Task: estimate the r2SCAN+rVV10 result for orthorhombic La3SbSe2 (Immm, no. 71).
Answer: interband ε2 (3 eV) 5.5 and interband ε2 (5 eV) 6.9

Task: estimate the r2SCAN meta-GGA result for ScPd4Au4 (I4/mmm).
Answer: interband ε2 (0.5 eV) 35, interband ε2 (0.75 eV) 31, interband ε2 (1 eV) 28, interband ε2 (1.25 eV) 28, interband ε2 (1.5 eV) 28 and interband ε2 (2 eV) 17

Q: What does r2SCAN meta-GGA give for HfRuPt2 (P4/mmm)?
A: The interband ε2 (0.5 eV) is 37, the interband ε2 (0.75 eV) is 39, the interband ε2 (1 eV) is 33, the interband ε2 (1.25 eV) is 33, the interband ε2 (1.5 eV) is 27 and the interband ε2 (2 eV) is 18.

Task: estimate the r2SCAN meta-GGA result for monoclinic ZrAgZn11 (C2/m, no. 12).
Answer: interband ε2 (0.5 eV) 73, interband ε2 (0.75 eV) 58, interband ε2 (1 eV) 39, interband ε2 (1.25 eV) 28, interband ε2 (1.5 eV) 25 and interband ε2 (2 eV) 24

Task: estimate the r2SCAN meta-GGA result for hexagonal Al7C3N3 (P63mc, no. 186).
Answer: interband ε2 (0.5 eV) 2.6, interband ε2 (0.75 eV) 1.7, interband ε2 (1 eV) 0.16, interband ε2 (1.25 eV) 0.11, interband ε2 (1.5 eV) 0.12 and interband ε2 (2 eV) 0.37

Task: estimate the r2SCAN meta-GGA result for tetragonal Y5PtAu4 (P4/mmm, no. 123).
Answer: interband ε2 (3 eV) 6.3 and interband ε2 (5 eV) 8.2

Q: What does r2SCAN meta-GGA give for hexagonal Sr3Rh4Al12 (P63/mmc, no. 194)?
A: The interband ε2 (0.5 eV) is 44, the interband ε2 (0.75 eV) is 52, the interband ε2 (1 eV) is 27, the interband ε2 (1.25 eV) is 23, the interband ε2 (1.5 eV) is 15 and the interband ε2 (2 eV) is 15.

Task: estimate the r2SCAN meta-GGA result for orthorhombic Y3Ag4Ge2Si2 (Immm, no. 71).
Answer: interband ε2 (0.5 eV) 38, interband ε2 (0.75 eV) 19, interband ε2 (1 eV) 14, interband ε2 (1.25 eV) 15, interband ε2 (1.5 eV) 16 and interband ε2 (2 eV) 18

Q: What does r2SCAN meta-GGA give for tetragonal La4Mg3Co (P4/mmm, no. 123)?
A: The interband ε2 (3 eV) is 9.8 and the interband ε2 (5 eV) is 4.2.

Q: What does r2SCAN meta-GGA give for orthorhombic Ca6RhAu5 (Immm, no. 71)?
A: The interband ε2 (0.5 eV) is 18, the interband ε2 (0.75 eV) is 14, the interband ε2 (1 eV) is 13, the interband ε2 (1.25 eV) is 16, the interband ε2 (1.5 eV) is 14 and the interband ε2 (2 eV) is 8.9.

Task: estimate the r2SCAN meta-GGA result for tetragonal ScPd6Cu (P4/mmm, no. 123).
Answer: interband ε2 (0.5 eV) 101, interband ε2 (0.75 eV) 47, interband ε2 (1 eV) 30, interband ε2 (1.25 eV) 23, interband ε2 (1.5 eV) 19 and interband ε2 (2 eV) 19

Q: What does r2SCAN meta-GGA give for tetragonal Ti5AlSb2 (I4/mcm, no. 140)?
A: The interband ε2 (3 eV) is 14 and the interband ε2 (5 eV) is 8.9.

Task: estimate the r2SCAN meta-GGA result for orthorhombic Ba2ZnGa3 (Fmmm, no. 69).
Answer: interband ε2 (0.5 eV) 31, interband ε2 (0.75 eV) 32, interband ε2 (1 eV) 32, interband ε2 (1.25 eV) 22, interband ε2 (1.5 eV) 17 and interband ε2 (2 eV) 6.5

Task: estimate the r2SCAN meta-GGA result for tetragonal Zr4CuAg (P4/mmm, no. 123).
Answer: interband ε2 (3 eV) 13 and interband ε2 (5 eV) 7.9

Task: estimate the r2SCAN meta-GGA result for RhPt2Zn (P4/mmm).
Answer: interband ε2 (3 eV) 11 and interband ε2 (5 eV) 5.3

Task: estimate the r2SCAN meta-GGA result for triclinic Sr2PtAlO6 (P-1, no. 2).
Answer: interband ε2 (0.5 eV) 1.0, interband ε2 (0.75 eV) 0.40, interband ε2 (1 eV) 0.19, interband ε2 (1.25 eV) 0.17, interband ε2 (1.5 eV) 0.11 and interband ε2 (2 eV) 0.52

Task: estimate the r2SCAN meta-GGA result for orthorhombic CaY5Pd6 (Immm, no. 71).
Answer: interband ε2 (3 eV) 5.6 and interband ε2 (5 eV) 9.6

Task: estimate the r2SCAN meta-GGA result for tetragonal MgRu2Al3 (P4/mmm, no. 123).
Answer: interband ε2 (0.5 eV) 7.2, interband ε2 (0.75 eV) 8.0, interband ε2 (1 eV) 16, interband ε2 (1.25 eV) 15, interband ε2 (1.5 eV) 16 and interband ε2 (2 eV) 19

Q: What does r2SCAN meta-GGA give for tetragonal Sc4RuIn3 (P4/mmm, no. 123)?
A: The interband ε2 (0.5 eV) is 36, the interband ε2 (0.75 eV) is 29, the interband ε2 (1 eV) is 30, the interband ε2 (1.25 eV) is 26, the interband ε2 (1.5 eV) is 25 and the interband ε2 (2 eV) is 20.

Q: What does r2SCAN meta-GGA give for hexagonal HfNiGa (P-62c, no. 190)?
A: The interband ε2 (0.5 eV) is 23, the interband ε2 (0.75 eV) is 21, the interband ε2 (1 eV) is 28, the interband ε2 (1.25 eV) is 23, the interband ε2 (1.5 eV) is 30 and the interband ε2 (2 eV) is 26.

Task: estimate the r2SCAN+rVV10 result for monoclinic AgSnTe3 (C2/m, no. 12).
Answer: interband ε2 (3 eV) 9.5 and interband ε2 (5 eV) 8.2

Q: What does r2SCAN meta-GGA give for rhombohedral Mn2NiCuSb2 (R3m, no. 160)?
A: The interband ε2 (0.5 eV) is 24, the interband ε2 (0.75 eV) is 11, the interband ε2 (1 eV) is 5.0, the interband ε2 (1.25 eV) is 7.7, the interband ε2 (1.5 eV) is 8.5 and the interband ε2 (2 eV) is 10.

Task: estimate the r2SCAN meta-GGA result for SrAgZn (Pnma).
Answer: interband ε2 (3 eV) 4.8 and interband ε2 (5 eV) 3.1

Task: estimate the r2SCAN meta-GGA result for orthorhombic Y2In5Sn (Pbam, no. 55).
Answer: interband ε2 (3 eV) 11 and interband ε2 (5 eV) 6.9